[DFT (PBEsol)] Fe₆NiPtN₂ (space group I4/mmm): conventional cell volume = 213.4 Å³, number of formula units Z = 2
[DFT (PBE)] Ag₄In₇Sb (space group R3m): unit cell volume (hexagonal axes, 36 atoms) = 921.8 Å³, volume per atom = 25.60 Å³
[r²SCAN+rVV10] Cd₇ZnTe₈ (space group F4̄3m): cell volume (64 atoms) = 2159 Å³
[DFT (PBE)] TiMoC₂ (space group R3̄m): unit cell volume (hexagonal axes, Z = 3) = 122.6 Å³
[DFT (PBE)] LaPtBr (space group P21/c): unit cell volume = 333.7 Å³, number of atoms in the cell = 12, volume per atom = 27.81 Å³
[PET-MAD-S 1.6 (machine-learned potential)] Ra₂AsPH₂ (space group Pm): cell volume (Z = 1) = 161.8 Å³, volume per atom = 26.97 Å³
[r²SCAN+rVV10] MoPb12S2 (space group R3m): unit cell volume (hexagonal axes) = 1250 Å³, number of atoms in the cell = 45, volume per atom = 27.78 Å³
[r2SCAN meta-GGA] Sc₃AlO₃N₂ (space group P3m1): unit-cell volume (Z = 1) = 97.38 Å³
[PET-OMat-S (machine-learned potential)] Cd₅S₃Te₂ (space group Imm2): unit cell volume (20 atoms) = 596.4 Å³
[r2SCAN meta-GGA] Co₃Ni₂Pt (space group Cmmm): unit cell volume (Z = 2) = 139.0 Å³
[MACE-MPA-0 (machine-learned potential)] Cd₇Se₃Te₄ (space group R3m): unit-cell volume (hexagonal axes) = 1425 Å³, number of atoms in the cell = 42, volume per atom = 33.94 Å³
[DFT (PBEsol)] Ba₃Ga₂O₆ (space group R3̄c): cell volume (hexagonal axes, Z = 6) = 1155 Å³